{"formula": "cubic Mn3GeC", "sg": "Pm-3m", "xc": "r2SCAN meta-GGA", "EFG tensor eigenvalue Vzz for Mn [×10²¹ V/m²]": -12.2, "Mn-site field-gradient asymmetry parameter": 0.13, "absolute value of eQV_zz/h at the manganese nucleus [MHz]": 97.3, "highest Mn NQR frequency [MHz]": 29.1, "EFG tensor eigenvalue Vzz for Ge [×10²¹ V/m²]": 3.38, "Ge-site field-gradient asymmetry parameter": 0.00}
{"formula": "tetragonal Fe4YB4", "sg": "P42/n", "xc": "r2SCAN meta-GGA", "EFG tensor eigenvalue Vzz for Y [×10²¹ V/m²]": 14.4, "Y-site field-gradient asymmetry parameter": 0.00, "EFG tensor eigenvalue Vzz for Fe [×10²¹ V/m²]": -5.05, "Fe-site field-gradient asymmetry parameter": 0.93, "EFG tensor eigenvalue Vzz for B [×10²¹ V/m²]": 1.22, "B-site field-gradient asymmetry parameter": 0.19}
{"formula": "tetragonal FeAgCaF6", "sg": "P42nm", "xc": "r²SCAN+U", "EFG tensor eigenvalue Vzz for Fe [×10²¹ V/m²]": 1.57, "Fe-site field-gradient asymmetry parameter": 0.05}
{"formula": "Rb3Ag2CaCl9", "sg": "P-3m1", "xc": "r²SCAN+rVV10", "EFG tensor eigenvalue Vzz for Ag [×10²¹ V/m²]": -0.54, "Ag-site field-gradient asymmetry parameter": 0.00, "EFG tensor eigenvalue Vzz for Ca [×10²¹ V/m²]": -0.60, "Ca-site field-gradient asymmetry parameter": 0.00, "absolute value of eQV_zz/h at the calcium nucleus [MHz]": 0.596, "highest Ca NQR frequency [MHz]": 0.128}
{"formula": "monoclinic YCsP2Se5S2", "sg": "C2", "xc": "r²SCAN+rVV10", "EFG tensor eigenvalue Vzz for Cs [×10²¹ V/m²]": -4.23, "Cs-site field-gradient asymmetry parameter": 0.56, "absolute value of eQV_zz/h at the cesium nucleus [MHz]": 0.351, "highest Cs NQR frequency [MHz]": 0.073, "EFG tensor eigenvalue Vzz for Y [×10²¹ V/m²]": 2.14, "Y-site field-gradient asymmetry parameter": 0.03}
{"formula": "cubic perovskite PbCsF3", "xc": "r2SCAN meta-GGA", "EFG tensor eigenvalue Vzz for Cs [×10²¹ V/m²]": 0.00, "EFG tensor eigenvalue Vzz for Pb [×10²¹ V/m²]": 0.00, "EFG tensor eigenvalue Vzz for F [×10²¹ V/m²]": 3.78, "F-site field-gradient asymmetry parameter": 0.00}
{"formula": "tetragonal AuAgPd2", "sg": "P4/mmm", "xc": "r2SCAN meta-GGA", "EFG tensor eigenvalue Vzz for Pd [×10²¹ V/m²]": -2.35, "Pd-site field-gradient asymmetry parameter": 0.78, "absolute value of eQV_zz/h at the palladium nucleus [MHz]": 37.5, "highest Pd NQR frequency [MHz]": 10.3, "EFG tensor eigenvalue Vzz for Ag [×10²¹ V/m²]": 0.58, "Ag-site field-gradient asymmetry parameter": 0.00}
{"formula": "monoclinic Al3Ga2Sc", "sg": "C2/c", "xc": "r2SCAN meta-GGA", "EFG tensor eigenvalue Vzz for Sc [×10²¹ V/m²]": -1.26, "Sc-site field-gradient asymmetry parameter": 0.56, "absolute value of eQV_zz/h at the scandium nucleus [MHz]": 6.71, "highest Sc NQR frequency [MHz]": 1.39, "EFG tensor eigenvalue Vzz for Ga [×10²¹ V/m²]": 4.43, "Ga-site field-gradient asymmetry parameter": 0.81}
{"formula": "trigonal YTbCF2", "sg": "P3m1", "xc": "r2SCAN meta-GGA", "EFG tensor eigenvalue Vzz for C [×10²¹ V/m²]": 0.049, "C-site field-gradient asymmetry parameter": 0.00}
{"formula": "C21H30AuF6Sb", "sg": "R3", "xc": "r²SCAN+rVV10", "EFG tensor eigenvalue Vzz for Sb [×10²¹ V/m²]": -0.26, "Sb-site field-gradient asymmetry parameter": 0.00, "absolute value of eQV_zz/h at the antimony nucleus [MHz]": 3.38, "highest Sb NQR frequency [MHz]": 1.01}
{"formula": "monoclinic Zn2Ir3Hf2", "sg": "C2/m", "xc": "r2SCAN meta-GGA", "EFG tensor eigenvalue Vzz for Zn [×10²¹ V/m²]": -6.85, "Zn-site field-gradient asymmetry parameter": 0.35}
{"formula": "tetragonal SnAl7Sr2", "sg": "P-4m2", "xc": "r2SCAN meta-GGA", "EFG tensor eigenvalue Vzz for Sr [×10²¹ V/m²]": 1.48, "Sr-site field-gradient asymmetry parameter": 0.58, "absolute value of eQV_zz/h at the strontium nucleus [MHz]": 10.9, "highest Sr NQR frequency [MHz]": 1.77, "EFG tensor eigenvalue Vzz for Sn [×10²¹ V/m²]": -12.0, "Sn-site field-gradient asymmetry parameter": 0.00}
{"formula": "cubic Zn4NbHf", "sg": "F-43m", "xc": "r2SCAN meta-GGA", "EFG tensor eigenvalue Vzz for Hf [×10²¹ V/m²]": -5.25, "Hf-site field-gradient asymmetry parameter": 0.00, "absolute value of eQV_zz/h at the hafnium nucleus [MHz]": 428, "highest Hf NQR frequency [MHz]": 91.7, "EFG tensor eigenvalue Vzz for Nb [×10²¹ V/m²]": -2.79, "Nb-site field-gradient asymmetry parameter": 0.00}
{"formula": "monoclinic PaNiLiS3", "sg": "P21/m", "xc": "r2SCAN meta-GGA", "EFG tensor eigenvalue Vzz for Li [×10²¹ V/m²]": -0.062, "Li-site field-gradient asymmetry parameter": 0.21, "absolute value of eQV_zz/h at the lithium nucleus [MHz]": 0.060, "highest Li NQR frequency [MHz]": 0.030, "EFG tensor eigenvalue Vzz for Ni [×10²¹ V/m²]": 3.34, "Ni-site field-gradient asymmetry parameter": 0.46}
{"formula": "tetragonal SnBaLi2Te4", "sg": "I-42m", "xc": "r²SCAN+rVV10", "EFG tensor eigenvalue Vzz for Li [×10²¹ V/m²]": 0.155, "Li-site field-gradient asymmetry parameter": 0.00, "absolute value of eQV_zz/h at the lithium nucleus [MHz]": 0.150, "highest Li NQR frequency [MHz]": 0.075, "EFG tensor eigenvalue Vzz for Ba [×10²¹ V/m²]": -0.85, "Ba-site field-gradient asymmetry parameter": 0.00}
{"formula": "rhombohedral CmHCl2", "sg": "R3m", "xc": "r²SCAN+rVV10", "EFG tensor eigenvalue Vzz for H [×10²¹ V/m²]": -0.53, "H-site field-gradient asymmetry parameter": 0.01, "absolute value of eQV_zz/h at the hydrogen nucleus [MHz]": 0.036, "highest H NQR frequency [MHz]": 0.027}